- monoclinic Ba₂Si₃O₈ (dibarium trisilicate) (No. 4), point defect F_O, at (0.15, 0.36, 0.35), Wyckoff 2a: DFT-HSE06 transition level above valence band (+1/-1) 3.93 eV, transition level below conduction band (+1/-1) 2.37 eV
- orthorhombic PNF₂ (No. 36): r2SCAN+rVV10 highest phonon frequency 1482 cm-1, highest longitudinal phonon frequency at gamma 1482 cm-1, mean phonon frequency 509 cm-1, Debye temperature of the mean phonon frequency 976 K, widest phonon gap 298 cm-1, zero point energy 94.6 meV/atom
- triclinic FeSi₄P₄ (No. 1): r2SCAN+rVV10 energy of formation -0.28 eV per atom
- orthorhombic TmOsB₂ (No. 62): DFT-r2SCAN mean Bader basin volume (Tm) 12.9 Å³, mean Bader basin volume (Os) 18.0 Å³, mean Bader basin volume (B) 8.7 Å³
- hexagonal Zr₆Sn₂Si (No. 189): DFT-r2SCAN bulk modulus 118 GPa
- tetragonal MgZr₄Zn₃ (No. 123): DFT-r2SCAN colour CIELAB (L*) 80, colour CIELAB (a*) -1, colour CIELAB (b*) 0.00, colour CIELAB (C*) 1
- cubic Ni₃InC (No. 221): DFT-r2SCAN lattice constant a 3.837 Å, density 8.902 g/cm³, mean distance to the nearest neighbour 2.078 Å
- SrNiPdO4 (Imma): r2SCAN+U and HSE06 electronic permittivity 5.14, ionic permittivity 5.46, refractive index 2.27, birefringence 0.465, reflectance below the gap 0.150, electronic polarisability 12.6 Å³ per formula unit
- orthorhombic Ca₂SnSe₃ (No. 71): r2SCAN+rVV10 elastic constant (C44) 21.3 GPa, elastic constant (C55) 55.0 GPa, elastic constant (C66) 21.4 GPa
- amorphous germanium-tellurium-selenium (30 at.% Ge, 57 at.% Te and 13 at.% Se): r2SCAN+rVV10 (remark: a learned potential made the glass) density 5.23 g/cm³
- a-Hf-Al-La-Ti-O (cation ratio Hf:Al:La:Ti = 48:25:16:11): r2SCAN+rVV10 (remark: a learned potential made the glass) harmonic heat capacity (100 K) 0.141 J/(g K), harmonic heat capacity (150 K) 0.213 J/(g K), harmonic heat capacity (200 K) 0.271 J/(g K), harmonic heat capacity (250 K) 0.315 J/(g K), harmonic heat capacity (300 K) 0.348 J/(g K), harmonic heat capacity (400 K) 0.390 J/(g K)
- monoclinic Rb₂KPdCl₄F₂ (No. 12): vdW-DF3-opt1 energy of formation -1.81 eV per atom